First-principles data

Compound & Space group & Theory & Result \\
\hline
PtSnS₂Se₂ & P6̄m2 & r²SCAN+rVV10 & unit cell volume (Z = 1) 131.3 Å³ \\
ScY₆BN₈ & P2/m & r2SCAN & cell volume 214.0 Å³; number of atoms in the cell 16 \\
LiLaSrSSe₂ & Cmcm & HISS+SOC & cell volume (Z = 4) 622.3 Å³ \\
W₃Ta & P4/mmm & HISS & volume of the conventional unit cell (4 atoms) 64.72 Å³; volume per atom 16.18 Å³ \\
Hg₃O₅Te & P6₃mc & r²SCAN+rVV10 & cell volume V (Z = 2) 293.2 Å³ \\
Al₂Ga₅As₄Sb₃ & R3m & PBEsol & unit cell volume (hexagonal axes) 1064 Å³; number of formula units Z 3 \\
Cu2MoBr6 & R-3 & r²SCAN+D4 & cell volume V (hexagonal axes, Z = 3) 700.9 Å³ \\
Ga₁₁AgO₁₇ & Cmcm & r2SCAN & unit cell volume 1373 Å³; number of atoms in the cell 116 \\
Bi₂LiKO₆ & R3 & PBEsol & volume of the unit cell (hexagonal axes) 410.7 Å³; number of formula units Z 3 \\
AlCu₂Ag & Imm2 & PBEsol & conventional cell volume (Z = 6) 322.2 Å³ \\
InGa2As3 & P3m1 & GFN1-xTB (tight binding) & conventional cell volume 147.3 Å³; number of atoms in the cell 6 \\
SnTiBa₂O₆ & P4/mmm & rigid-ion Morse (force field) & unit cell volume (Z = 1) 134.2 Å³ \\
CdHgSe₂ & P3m1 & PET-MAD-S 1.6 (machine-learned potential) & cell volume 117.3 Å³; number of formula units Z 1 \\
In₄Nb₂Ca & I4/mmm & LDA & cell volume V (14 atoms) 293.4 Å³ \\
Sn₇Pd₅ & I4mm & HSE03 & volume of the unit cell 504.5 Å³; number of atoms in the cell 24; volume per atom 21.02 Å³ \\
GeSiO₄ & F4̄3m & SevenNet-0 (machine-learned potential) & conventional cell volume 459.1 Å³; number of formula units Z 4 \\
C₁₄H₈S₂ & P2₁/c & rVV10 & cell volume V 516.4 Å³; number of formula units Z 2; volume per atom 10.76 Å³ \\
AlP & P63/mmc & optB88-vdW & conventional cell volume (4 atoms) 104.9 Å³ \\
K₃TeO₃F₃ & R3 & r2SCAN & unit cell volume (hexagonal axes, Z = 3) 513.3 Å³; volume per atom 17.11 Å³ \\
Nd7Mn9O28 & Pm & r²SCAN+U & volume of the unit cell (44 atoms) 513.5 Å³; volume per atom 11.67 Å³ \\
Ge₃SiTe₅ & P2₁/c & r²SCAN+rVV10 & conventional cell volume (72 atoms) 2154 Å³ \\
MgGeN₂ & P3m1 & PBEsol & unit cell volume 48.12 Å³; number of atoms in the cell 4 \\
Ga₄Mn & Im3̄m & r2SCAN & unit cell volume 172.7 Å³; number of atoms in the cell 10 \\
Ru₄Nb₃Ta & P4/mmm & PBEsol & unit cell volume 124.4 Å³; number of formula units Z 1; volume per atom 15.55 Å³ \\